{"formula": "BiRb3S3", "sg": "No. 198", "xc": "r2SCAN+rVV10", "EFG Vzz (Bi) [×10²¹ V/m²]": -36.5, "Bi quadrupolar asymmetry parameter ηQ": 0.00, "Bi NQCC (absolute value) [MHz]": 372, "highest pure quadrupole resonance frequency of bismuth [MHz]": 62.0, "EFG Vzz (S) [×10²¹ V/m²]": 13.8, "S quadrupolar asymmetry parameter ηQ": 0.14}
{"formula": "orthorhombic NiFe2O4 (011) [spinel (111)] with a tetragonal PtS (110) overlayer", "xc": "r2SCAN+rVV10", "work of separation [J/m^2]": 1.65, "shortest interfacial contact distance [Å]": 2.09, "potential step due to the interface dipole [eV]": -0.00842}
{"formula": "YSb3", "sg": "Pmm2", "xc": "r2SCAN+rVV10", "plasma energy ħω_p [eV]": 1.86, "Fermi-surface rms average of vF [×10⁵ m/s]": 9.43, "electrical resistivity times electron MFP [×10⁻¹⁶ Ω m²]": 155, "lowest Drude plasma frequency [eV]": 0.66, "largest principal plasma frequency [eV]": 3.04, "resistivity–mean free path product along the best axis [×10⁻¹⁶ Ω m²]": 66.0}
{"formula": "Sn3Sc5Si", "sg": "No. 193", "case": "(10-11) face, outermost layer half a layer of Sc2Si, subsurface Sn", "xc": "r2SCAN", "WF [eV]": 3.59}
{"formula": "Al2ZnW", "sg": "No. 119", "xc": "SCAN+rVV10", "remark": "doubtful: it includes the strain energy of another functional's geometry", "formation energy per atom [eV per atom]": -0.14}
{"formula": "MgK6O4", "sg": "No. 186", "xc": "r2SCAN", "remark": "signs depend on the cell's orientation", "piezoelectric constant e15 [C/m²]": -0.03, "piezoelectric constant e31 [C/m²]": 0.06, "piezoelectric constant e33 [C/m²]": -0.17}
{"formula": "C12H14Cl2N2OSZn", "sg": "No. 2", "xc": "r2SCAN+rVV10", "electron effective mass m* [m_0]": 16.00}
{"formula": "Be4KSbO7", "sg": "No. 186", "xc": "r2SCAN", "K 3p PDOS per atom integrated over occupied states": 5.9, "centre of gravity of the occupied K 3p states with respect to the top of the valence band [eV]": -10.56, "Sb 5s PDOS per atom integrated over occupied states": 0.7, "centre of gravity of the occupied Sb 5s states with respect to the top of the valence band [eV]": -8.12, "Sb 5p PDOS per atom integrated over occupied states": 1.2, "centre of gravity of the occupied Sb 5p states with respect to the top of the valence band [eV]": -4.70}
{"formula": "Eu4Na5Si4O16F", "sg": "No. 82", "case": "300 K", "xc": "r2SCAN", "percentage ratio of third-order to harmonic forces under classical thermal sampling": 15, "wave-like tunneling share of κL in percent": 52}
{"formula": "Ga7Pt3", "sg": "No. 229", "xc": "r2SCAN + SOC", "remark": "The undoped crystal's own electrons and holes change the coefficient by 10 μV/K or more up to 10²¹ per cm³ at 300 K, up to 10²¹ at 600 K and up to 10²¹ at 900 K, and the second set's often at heavier doping and lower temperature too. Those values, of which some even have their sign reversed, hang on the overlap, and on giving electrons and holes the same relaxation time. HSE06 gives these bands no gap", "intrinsic carrier concentration ni at T = 300 K [cm⁻³]": 2.7e+21, "intrinsic carrier concentration ni at T = 600 K [cm⁻³]": 2.7e+21, "intrinsic carrier concentration ni at T = 900 K [cm⁻³]": 2.8e+21}
{"formula": "SnPtCa2", "sg": "No. 11", "xc": "r2SCAN", "Ca 3d partial density of states at the Fermi level per eV per Ca atom": 0.20, "Pt 5d partial density of states at the Fermi level per eV per Pt atom": 0.21, "Sn 5s partial density of states at the Fermi level per eV per Sn atom": 0.008, "Sn 5p partial density of states at the Fermi level per eV per Sn atom": 0.59}
{"formula": "tetragonal WO3", "sg": "P4/ncc", "case": "holes", "xc": "HSE06 + SOC", "maximum PF/τ at 300 K [×10¹⁰ W/(m K² s)]": 46, "maximum PF/τ at 600 K [×10¹⁰ W/(m K² s)]": 77, "maximum PF/τ at 900 K [×10¹⁰ W/(m K² s)]": 93}
{"formula": "rhombohedral InF3 (01-12) covered by tetragonal Ti3Ge (101)", "xc": "r2SCAN+rVV10 with HSE06 band edges", "remark": "this method failed a lab check: a barrier's change between two metals on one substrate", "n-type Schottky barrier height [eV]": 0.29, "p-type Schottky barrier height [eV]": 6.14}
{"formula": "Sr2KIO6", "sg": "No. 14", "xc": "r2SCAN", "remark": "has imaginary modes; without LO-TO splitting", "highest Γ-point phonon frequency [cm-1]": 706}
{"formula": "Hf2Ru3Sb2", "sg": "R3m", "case": "holes", "xc": "r2SCAN + SOC", "remark": "The undoped crystal's own electrons and holes change the coefficient by 10 μV/K or more up to 10¹⁸ per cm³ at 600 K and up to 10¹⁹ at 900 K, and the second set's often at heavier doping and lower temperature too. Those values hang on the gap, and on giving electrons and holes the same relaxation time. HSE06 gives these bands a gap of 1.05 eV", "thermopower at 300 K for a doping level of 1e+18 cm⁻³ [μV K⁻¹]": 457, "thermopower at 300 K for a doping level of 1e+19 cm⁻³ [μV K⁻¹]": 265, "thermopower at 300 K for a doping level of 1e+20 cm⁻³ [μV K⁻¹]": 112, "thermopower at 300 K for a doping level of 1e+21 cm⁻³ [μV K⁻¹]": 32}
{"formula": "AlPt6Zr", "sg": "No. 123", "xc": "r2SCAN", "calculated band-gap energy [eV]": 0.00}
{"formula": "double perovskite TaNdSr2O6", "case": "Sr-site La, optimal growth conditions for forming the defect", "xc": "r2SCAN with HSE06 band edges", "remark": "further charges may be stable", "defect formation energy at the valence band maximum (q = +1) [eV]": -3.93, "defect formation energy at the valence band maximum (q = 0) [eV]": 0.91}
{"formula": "Ru2TaTi", "sg": "No. 225", "case": "(211) face", "xc": "r2SCAN", "specific surface energy [J/m^2]": 2.59}
{"formula": "ZnIn2Te2", "sg": "No. 11", "xc": "PET-OMAD-S (machine-learned potential)", "shear modulus (VRH average) [GPa]": 13.73, "isotropic Young's modulus in the Voigt–Reuss–Hill (VRH) scheme [GPa]": 37.00, "Poisson's ratio (Hill)": 0.347, "vL (polycrystal) [km s⁻¹]": 2.990, "aggregate shear-wave velocity VS [km s⁻¹]": 1.447, "ΘD (elastic) [K]": 159.7}
{"formula": "TiMnMgS4", "sg": "No. 74", "case": "300 K", "xc": "r2SCAN", "remark": "metallic, and in good metals electrons carry most of the heat; the lattice part leaves out scattering by electrons, so may be too high", "lattice contribution to the thermal conductivity [W m-1 K-1]": 2.7, "isotopically pure lattice thermal conductivity [W m-1 K-1]": 2.7, "lattice thermal conductivity at a grain size of 100 nm [W m-1 K-1]": 1.9, "lattice thermal diffusivity [mm²/s]": 1.4, "ρc_v [MJ/(m³ K)]": 1.88, "heat-capacity-weighted anharmonic linewidth (% of frequency)": 4.4}
{"formula": "Ti3CO2", "sg": "No. 70", "case": "(111) face, outermost layer TiO, subsurface O", "xc": "r2SCAN", "O surface-atom displacement along the outward normal, referenced to the slab center [Å]": -0.24, "Ti surface-atom displacement along the outward normal, referenced to the slab center [Å]": -0.34}
{"formula": "Y2Sc3", "sg": "I4/mmm", "case": "Hf substituting for Sc (next to 8 Sc and 4 Y), 1 in 15", "xc": "PBEsol", "lattice constant a [Å]": 3.351, "unit cell dimension c [Å]": 23.35, "mean dopant-site bond length (CN = 12) [Å]": 3.251, "ΔV/V (per-atom volumes) [%]": -0.636}
{"formula": "Rh2Ca8Sr", "sg": "No. 12", "xc": "r2SCAN", "N(EF) [per eV per atom]": 0.72}
{"formula": "Ga2Ta2Zr", "sg": "No. 127", "xc": "r2SCAN", "R at λ = 450 nm [%]": 45, "R at λ = 550 nm [%]": 45, "R at λ = 633 nm [%]": 46, "R at λ = 650 nm [%]": 46}
{"formula": "TlHg2Br", "sg": "No. 63", "xc": "HSE06", "calculated Eg^SOC [eV]": 0.00}
{"formula": "Zn2RbF6", "sg": "No. 162", "xc": "r2SCAN", "EFG Vzz (Rb) [×10²¹ V/m²]": -4.15, "Rb quadrupolar asymmetry parameter ηQ": 0.00, "Rb NQCC (absolute value) [MHz]": 13.4, "highest pure quadrupole resonance frequency of rubidium [MHz]": 6.71, "EFG Vzz (Zn) [×10²¹ V/m²]": 0.92, "Zn quadrupolar asymmetry parameter ηQ": 0.00}
{"formula": "In6Au2Pd", "sg": "No. 71", "case": "(001) face, 13.7 Å slab", "xc": "r2SCAN", "mean NN distance [Å]": 2.786, "distance between the top and bottom atomic planes of the slab [Å]": 11.51, "minimum nearest-neighbour distance [Å]": 2.754}
{"formula": "Ga2AgZr", "sg": "No. 123", "case": "ε_biax = +1.5% in the (001) plane", "xc": "PET-OMAD-S (machine-learned potential)", "lowest zone-center optical phonon frequency (negative if imaginary) [cm-1]": 90.97}
{"formula": "InPt4Pd3", "sg": "No. 139", "xc": "r2SCAN", "μ0M [T]": 0.071, "electron spin polarisation at εF [%]": -13}
{"formula": "single-layer MoS2/a-Mg0.7Ta0.3O1.45 interface", "xc": "r2SCAN with hybrid band edges", "remark": "a learned potential made the glass; this method failed its lab check", "conduction band offset (Mg0.7Ta0.3O1.45 minus MoS2) [eV]": 2.733, "valence band offset (barrier for holes from MoS2 into Mg0.7Ta0.3O1.45) [eV]": 1.422}
{"formula": "HgGd2O4", "sg": "No. 12", "xc": "r2SCAN shifted to the HSE06 gap", "photon energy hν at the 1 per micron onset of direct absorption [eV]": 3.93, "calculated optical absorption onset relative to Eg [eV]": 0.22, "photon energy hν at the 10 per micron onset of direct absorption [eV]": 4.53, "linear absorption coefficient (direct transitions, 589 nm) [per μm]": 0.00, "ideal solar cell efficiency for a 0.5 μm thick absorber with direct absorption only [%]": 0.1}
{"formula": "Mn4Nb3Ti", "sg": "No. 123", "xc": "r2SCAN", "resistivity × MFP, worst axis [×10⁻¹⁶ Ω m²]": 13.3}